DFT results

Task: estimate the r²SCAN+rVV10 result for C4H5N2SCl in Cmcm, orthorhombic (remark: elastically unstable).
Answer: stiffness matrix element C11 58.4 GPa, stiffness matrix element C12 29.2 GPa, stiffness matrix element C13 -1.1 GPa, stiffness matrix element C22 25.2 GPa, stiffness matrix element C23 3.3 GPa and stiffness matrix element C33 23.0 GPa

Task: estimate the r²SCAN+U result for vistepite (B2H2Mn4O18Si4Sn).
Answer: stiffness matrix element C24 -6.9 GPa, stiffness matrix element C25 -0.2 GPa, stiffness matrix element C26 -1.7 GPa, stiffness matrix element C34 -12.3 GPa, stiffness matrix element C35 -2.6 GPa and stiffness matrix element C36 -5.9 GPa

Q: What does r2SCAN give for Cu3YZn2 in Cmmm, orthorhombic?
A: The stiffness matrix element C11 is 169 GPa, the stiffness matrix element C12 is 76.1 GPa, the stiffness matrix element C13 is 75.7 GPa, the stiffness matrix element C22 is 165 GPa, the stiffness matrix element C23 is 86.9 GPa and the stiffness matrix element C33 is 187 GPa.

Q: What does r2SCAN give for cubic Laves phase Pd2Sr?
A: The stiffness matrix element C11 is 125 GPa, the stiffness matrix element C12 is 74.0 GPa and the stiffness matrix element C44 is 42.9 GPa.